{"compound": "ScZrAu2Ga2 intermetallic", "space_group": "P-6m2", "method": "r2SCAN meta-GGA", "EFG tensor eigenvalue Vzz for Sc [×10²¹ V/m²]": -2.30, "Sc quadrupolar asymmetry parameter ηQ": 0.00, "magnitude of CQ(Sc) [MHz]": 12.2, "highest nuclear quadrupole resonance frequency of scandium [MHz]": 2.62, "EFG tensor eigenvalue Vzz for Zr [×10²¹ V/m²]": -2.23, "Zr quadrupolar asymmetry parameter ηQ": 0.00}
{"compound": "Ca2Ge3Pt4Si", "space_group": "P-4m2", "method": "r2SCAN meta-GGA", "density of states at the Fermi level with spin-orbit coupling [per eV per atom]": 0.42}
{"compound": "PdSi2", "space_group": "Fm-3m", "method": "PET-MAD-S 1.6 (machine-learned potential)", "atomic volume [Å3/atom]": 16}
{"compound": "potassium lithium lutetium antimonide (K2LiLuSb2)", "space_group": "Ibam", "method": "r2SCAN+rVV10", "mean net atomic charge of K from Bader analysis [e]": 0.76, "mean net atomic charge of Li from Bader analysis [e]": 0.87, "mean net atomic charge of Lu from Bader analysis [e]": 1.55, "mean net atomic charge of Sb from Bader analysis [e]": -1.97}
{"compound": "zircon-type yttrium orthovanadate", "method": "HSE06 hybrid DFT", "enthalpy of formation [eV atom⁻¹]": -3.2}
{"compound": "HfMo2Si6", "space_group": "C222", "method": "PET-OMat-S (machine-learned potential)", "atomic volume [Å3/atom]": 14}
{"compound": "Ba2Se4Si", "space_group": "P21/m", "system": "Si monovacancy (VSi)", "method": "r2SCAN+rVV10 with HSE06 band edges", "zero-phonon transition energy for electron capture by the q = 0 defect [eV]": 1.76, "Franck–Condon relaxation energy on electron trapping by the 0 charge state [eV]": 1.08, "average phonon energy for electron capture in charge state 0 [meV]": 19, "classical electron capture barrier for charge state 0 [eV]": 0.11, "emission peak energy for radiative electron capture in charge state 0 [eV]": 0.68, "luminescence band width at 300 K for capture of an electron by the defect with charge 0 [eV]": 0.57}
{"compound": "Fe5Ga3 intermetallic", "space_group": "Cmmm", "method": "r2SCAN meta-GGA", "enthalpy of formation [eV atom⁻¹]": -0.1}
{"compound": "NiPd4Pt3 intermetallic", "space_group": "I4/mmm", "method": "r2SCAN meta-GGA", "volume magnetization μ0M [T]": 0.27, "spin polarization at the Fermi level [%]": -26}
{"compound": "FrO8S2V", "space_group": "P-3", "method": "HSE06 hybrid DFT", "largest sphere-integrated V moment magnitude [μB]": 1.58}
{"compound": "potassium aluminum telluride (K3AlTe3)", "space_group": "P21/c", "method": "r2SCAN + spin-orbit coupling", "spin splitting of the valence band [meV]": 0.00, "linear spin-splitting coefficient for holes [eV Å]": 0.00, "CB spin splitting [meV]": 0.00, "coefficient α of the linear-in-k spin splitting in the conduction band [eV Å]": 0.00}
{"compound": "AgSbSe4Tl2", "space_group": "C2", "method": "r2SCAN+rVV10", "NN Sb–Se separation [angstrom]": 2.50, "NN Ag–Se separation [angstrom]": 2.56, "NN Tl–Se separation [angstrom]": 3.17}
{"compound": "barium gold fluoride (BaAuF6)", "space_group": "P-1", "method": "r2SCAN meta-GGA", "elastic stiffness C11 [GPa]": 85.2, "elastic stiffness C12 [GPa]": 29.7, "elastic stiffness C13 [GPa]": 29.2, "elastic stiffness C22 [GPa]": 55.1, "elastic stiffness C23 [GPa]": 32.8, "elastic stiffness C33 [GPa]": 63.4}
{"compound": "Rb2LaNpSe4", "space_group": "P2/m", "method": "r2SCAN+rVV10", "enthalpy of formation [eV atom⁻¹]": -1.9}
{"compound": "melt-quenched amorphous (ZrO2)0.734(La2O3)0.266", "method": "r2SCAN+rVV10", "remark": "a learned potential made the glass", "⟨Z*⟩ of La [e]": 4.22, "⟨Z*⟩ of O [e]": -2.62, "⟨Z*⟩ of Zr [e]": 5.02}
{"compound": "Fe2RuPt8", "space_group": "C2/m", "method": "r2SCAN meta-GGA", "magnetic moment at the Fe site [μB]": 3.47, "magnetic moment at the Ru site [μB]": 1.82}
{"compound": "strontium calcium bromide (Sr3CaBr8)", "space_group": "I4/mmm", "system": "+1.5% uniaxial strain along [001]", "method": "HSE06 hybrid DFT", "computed smallest direct gap [eV]": 5.217, "strain energy [meV atom⁻¹]": 1.345, "uniaxial tensile stress (negative in compression) [GPa]": 0.859}
{"compound": "Bi2MnS4", "space_group": "Fd-3m", "system": "at 300 K", "method": "r2SCAN+rVV10", "cubic anharmonic force as a percentage of the harmonic force at classical thermal displacements": 22, "percentage share of four-phonon interactions in the scattering of heat-conducting phonons": 19, "off-diagonal contribution to lattice thermal conductivity in percent": 12}
{"compound": "AgAlO2 (silver aluminate)", "space_group": "Pna21", "method": "r2SCAN meta-GGA", "remark": "signs depend on the cell's orientation", "electro-optic coefficient r33 [pm/V]": 5.28, "electro-optic coefficient r23 [pm/V]": -2.16, "electro-optic coefficient r42 [pm/V]": -1.50, "electro-optic coefficient r51 [pm/V]": -0.92, "electro-optic coefficient r13 [pm/V]": -0.49}
{"compound": "At2Ca2Cl5Cs3", "space_group": "I4/mmm", "method": "r2SCAN+rVV10", "electron occupation of the 5p subshell per cesium atom": 6.0, "Cs 5p-band center vs. VBM (occupied states) [eV]": -7.20, "electron occupation of the 6p subshell per astatine atom": 5.7, "At 6p-band center vs. VBM (occupied states) [eV]": -0.52, "electron occupation of the 3p subshell per chlorine atom": 5.8, "Cl 3p-band center vs. VBM (occupied states) [eV]": -2.53}
{"compound": "magnesium lanthanum tantalum oxide (Mg2LaTaO6)", "space_group": "R3", "method": "DFT (PBEsol)", "atomic volume [Å3/atom]": 12}
{"compound": "Na2Cd(SeO4)2·2H2O", "space_group": "P21/c", "method": "r2SCAN meta-GGA", "distance to the convex hull [meV atom⁻¹]": 0.0, "crystal binding energy relative to isolated atoms [eV atom⁻¹]": 3.63, "density [g/cm3]": 3.62}
{"compound": "silver iridium fluoride (AgIrF6)", "space_group": "I-4m2", "method": "r2SCAN shifted to the HSE06 gap", "index of refraction at 589 nm for light polarized perpendicular to the c-axis": 1.83, "refractive index nc at 589 nm": 1.87}
{"compound": "IrCuAl4 intermetallic", "space_group": "R-3m", "method": "HSE06 hybrid DFT", "lowest optical phonon frequency at Γ (imaginary shown as negative) [cm⁻¹]": 86.21}